First-principles data

With r2SCAN with HSE06 band edges, we obtain for a F atom occupying an O lattice site (F_O) in Rb2Na3ReO6 (C2/m, #12) (on the 4i (0.3, 0, 0.67) site) (remark: further charges may be stable) a FWHM at 300 K of the luminescence from hole capture by a centre of charge 0 of 0.67 eV.
Calculations on Sc on Mg's site in magnesite (MgCO3) (R-3c) with r2SCAN with HSE06 band edges yield a FWHM at 300 K of the luminescence from hole capture by a centre of charge 0 of 0.71 eV.
Calculations on a Te-on-Zn antisite defect (Te_Zn) in ordered Cd0.75Zn0.25Te (I-42m, #121) with r2SCAN+rVV10 with HSE06 band edges (remark: further charges may be stable) yield an emission linewidth at 300 K for electron capture by the +1 charge state of 0.34 eV.
Calculations on a N atom occupying an O lattice site (N_O) in Ca2Mg(PO4)2·2H2O (P-1, #2) (on the 2i (0.07, 0.95, 0.28) site) with r2SCAN with HSE06 band edges yield an emission linewidth at 300 K for electron capture by the 0 charge state of 0.99 eV.
Calculations on a Ga atom occupying a Ge lattice site (Ga_Ge) in Ge(SeO3)2 (Pa-3, #205) with r2SCAN with HSE06 band edges yield an emission linewidth at 300 K for electron capture by the 0 charge state of 0.65 eV.
With r2SCAN+rVV10 with HSE06 band edges, we obtain for a Cl atom occupying a S lattice site (Cl_S) in orthorhombic silicon disulfide (Ibam, #72) a FWHM at 300 K of the luminescence from hole capture by a centre of charge 0 of 0.64 eV.
With r2SCAN+rVV10 with HSE06 band edges, we obtain for a vacant Cl site (Va_Cl) in antifluorite potassium hexachloroplatinate (Fm-3m, #225) an emission linewidth at 300 K for electron capture by the +1 charge state of 0.49 eV.
With r2SCAN with HSE06 band edges, we obtain for a Ta atom occupying a Ge lattice site (Ta_Ge) in zinc-blende Ge0.5Si0.5 an emission linewidth at 300 K for electron capture by the 0 charge state of 0.18 eV.
With r2SCAN with HSE06 band edges, we obtain for a Li atom occupying a Cd lattice site (Li_Cd) in ordered Cd0.75Zn0.25S (P-43m, #215) an emission linewidth at 300 K for electron capture by the 0 charge state of 0.43 eV.
Calculations on a Eu atom occupying a Ca lattice site (Eu_Ca) in Ca2LaNbO6 (R3, #146) (site 3a: 0 0 0) with r2SCAN with HSE06 band edges yield a FWHM at 300 K of the luminescence from hole capture by a centre of charge 0 of 0.57 eV.
Calculations on a F atom occupying a Se lattice site (F_Se) in Ga2TeSe2 (I4_1md, #109) with r2SCAN+rVV10 with HSE06 band edges yield a FWHM at 300 K of the luminescence from hole capture by a centre of charge 0 of 0.36 eV.
Calculations on an In atom occupying a Sn lattice site (In_Sn) in alpha-tin selenide with r2SCAN+rVV10 with HSE06 band edges yield an emission linewidth at 300 K for electron capture by the 0 charge state of 0.27 eV.
With r2SCAN+rVV10 with HSE06 band edges, we obtain for a vacant S site (Va_S) in InSbS (C2/m, #12) a FWHM at 300 K of the luminescence from hole capture by a centre of charge -1 of 0.34 eV.
Calculations on a vacant P site (Va_P) in ordered In0.5Al0.5P (P-4m2, #115) with HSE06 hybrid DFT yield a FWHM at 300 K of the luminescence from hole capture by a centre of charge 0 of 0.34 eV.
Calculations on interstitial Ni (Ni_i) in PZT 50/50 (R3m, #160) with r2SCAN with HSE06 band edges (remark: further charges may be stable) yield a FWHM at 300 K of the luminescence from hole capture by a centre of charge +1 of 0.63 eV.
Calculations on a F atom occupying an O lattice site (F_O) in Mg2Te2O7 (Cm, #8) (4b (0.39, 0.19, 0.68)) with r2SCAN with HSE06 band edges yield an emission linewidth at 300 K for electron capture by the 0 charge state of 0.77 eV.